Calculated properties

LiAlGeO4 (#82) | r2SCAN meta-GGA | calculated minimum direct band gap 5.004 eV